Simulation summary

compound, symmetry, system, functional, result
intermetallic Ag5In4, P-1, -, r2SCAN meta-GGA, L* value 91; a* 0.00; b* value 2; chroma (C*_ab) 2
As8Se3, R-3m, -, r2SCAN+rVV10, unscreened plasma frequency 1.49 eV; root mean square (RMS) electron velocity on the Fermi surface 4.68 ×10⁵ m/s; product of resistivity and mean free path 107 ×10⁻¹⁶ Ω m²; minimum unscreened plasma frequency 1.34 eV; largest principal plasma frequency 1.56 eV; product of resistivity and electron mean free path along the most favourable axis 98.9 ×10⁻¹⁶ Ω m²
M-type GdTaO4, C2/c, at 600 K, r2SCAN meta-GGA, cutoff frequency for 50% of the phonon heat transport 69 cm^-1; cutoff frequency for 90% of the phonon heat transport 379 cm^-1
HgNpO2(TeO3)2, C2/m, 237Np Mössbauer spectrum, r2SCAN+rVV10, Np isomer shift δ (vs. NpAl2) -53 mm/s